First-principles data

r²SCAN+rVV10 run on Y3AsTe2 [Immm, #71] finished: cell volume per atom = 27.5 Å³/atom
r2SCAN meta-GGA run on InZnAu [F-43m, #216] finished: stiffness matrix element C11 = 101 GPa, stiffness matrix element C12 = 79.1 GPa, stiffness matrix element C44 = 18.3 GPa
r2SCAN meta-GGA run on Hf3Pt4Bi4 [I-42m] finished: average volume of hafnium atoms by Bader partitioning = 15.1 Å3, average volume of platinum atoms by Bader partitioning = 27.2 Å3, average volume of bismuth atoms by Bader partitioning = 28.6 Å3
HSE06 hybrid DFT run on TiHf6N7 [R-3, #148], H(i)^{×}, supercell of 28 atoms finished: N(E) within ~0.4 eV of EF = 0.265 states/eV per atom
r²SCAN+U run on Li3MnFe2B3O9 [P1, #1] finished: ΔHf = -2.30 eV per atom
r2SCAN meta-GGA run on Au2EuSi2 [I4/mmm, #139] finished: small-sphere absorption in water over the 400–700 nm range = 16 μm²/μm³, small-sphere absorption in water over the 700–1350 nm range = 8.2 μm²/μm³
r²SCAN+rVV10 run on CdSbP [C2, #5], at 600 kelvin finished: cubic force at classical thermal amplitudes (% of harmonic) = 27, 4ph percentage of the scattering rate of heat-carrying modes = 17, percentage contribution of tunneling to thermal conductivity = 8
r²SCAN+U run on FeSbO2F2 [C2/c, #15], (11-1) face, top layer F, then Sb finished: surface energy per unit area = 0.50 J/m2
r2SCAN meta-GGA run on V2Pd8Au [C2/m] finished: average Bader charge of V = 1.23 e, average Bader charge of Pd = -0.28 e, average Bader charge of Au = -0.22 e
r2SCAN meta-GGA run on GaRh4Cr3 [I4/mmm, #139] finished: average volume of chromium atoms by Bader partitioning = 10.2 Å3, average volume of rhodium atoms by Bader partitioning = 16.7 Å3, average volume of gallium atoms by Bader partitioning = 11.6 Å3
r²SCAN+rVV10 run on HfO2 (001) (P42/nmc)/CaSnO3 (010) (Pnma) junction finished: W_sep = 1.93 J/m2, minimum interfacial distance = 2.01 Å, interfacial dipole shift = 1.35 eV
r²SCAN+rVV10 run on MgCaBaSe3 [Cmcm, #63] finished: first-neighbor distance r(Mg–Se) = 2.52 Å, first-neighbor distance r(Ca–Se) = 2.93 Å, first-neighbor distance r(Ba–Se) = 3.32 Å